Simulation summary

1. Li2H4O2BrI [Pmm2], +1% uniaxial strain along [001], other dimensions held: evGW@r2SCAN calculated E_gap 7.2 eV
2. CaZr2Zn9 [#166]: DFT-r2SCAN Ca 3d PDOS at E_F (states/eV/Ca atom) 0.58, Zr 4d PDOS at E_F (states/eV/Zr atom) 1.24, Zn 3d PDOS at E_F (states/eV/Zn atom) 0.011
3. Tl2Ga2AlSb5 [#160]: DFT-PBEsol heat of formation 0.0 eV per atom
4. ordered Ba0.25Sr0.5Ca0.25Se [#65], (010) plane strained biaxially by -0.75%: DFT-HSE06 calculated lowest direct bandgap 2.889 eV
5. Rb3WO3F3 [#146]: DFT-PBEsol static ε_r 8
6. C14 ZrAl2: DFT-r2SCAN (remark: without LO-TO splitting) ω_max(Γ) 482 cm⁻¹
7. Ag2Cr3Hf4Si3O24 [#1]: r2SCAN, of the electrons alone, at long wavelengths index of refraction (n) 1.960, linear birefringence 0.070
8. LuMnInSe3 [#63]: r2SCAN+rVV10 mean atoms-in-molecules (AIM) basin volume for Lu 14.4 Å3, mean atoms-in-molecules (AIM) basin volume for Mn 13.5 Å3, mean atoms-in-molecules (AIM) basin volume for In 28.1 Å3, mean atoms-in-molecules (AIM) basin volume for Se 32.4 Å3
9. Ni2SiS4 [Fd-3m]: DFT-r2SCAN heat of formation -0.6 eV per atom
10. La2Pd4AlGe3 [#115]: DFT-r2SCAN ρλ figure of merit along the worst transport axis 34.9 ×10⁻¹⁶ Ω m²
11. Sr0.5Pb0.5ZrO3/BaZr0.5Sn0.5O3 heterostructure, (001) orientation, at the in-plane lattice constant of Sr0.5Pb0.5ZrO3: a dielectric-dependent hybrid with spin–orbit coupling valence band offset of Sr0.5Pb0.5ZrO3 with respect to BaZr0.5Sn0.5O3 1.268 eV, calculated band gap of Sr0.5Pb0.5ZrO3 4.310 eV, calculated band gap of BaZr0.5Sn0.5O3 6.623 eV
12. FrGdO2 [#194]: r2SCAN shifted to the HSE06 gap static index of refraction (electronic only) 2.00, high-frequency dielectric constant ε_∞ 4.01, index of refraction n for 589 nm light 2.05, Δn(λ → ∞) 0.073, birefringence at a wavelength of 589 nm 0.074, Abbe number V_d 33
13. CaPd6Zn5 [Cmmm]: DFT-r2SCAN average Ca Bader charge 1.30 e, average Pd Bader charge -0.54 e, average Zn Bader charge 0.39 e
14. Ta5Au7 [#12], with the lattice vectors of V5Au7: DFT-r2SCAN average nearest-neighbor distance 2.812 Å, Ta-site bond length averaged over the 12 nearest neighbours 2.848 Å
15. MgIn2GeO6 [#146]: DFT-r2SCAN stiffness matrix element C11 326 GPa, stiffness matrix element C12 142 GPa, stiffness matrix element C13 86.3 GPa, stiffness matrix element C33 235 GPa, stiffness matrix element C44 79.9 GPa, stiffness matrix element C14 13.2 GPa
16. stannite Cu2HgSnSe4 [I-42m], (102) surface: DFT-r2SCAN (remark: on (102), with the saddle 0.02 eV below the gas) kinetic barrier to dissociative adsorption of H2O gas with the r2SCAN meta-GGA 0.00 eV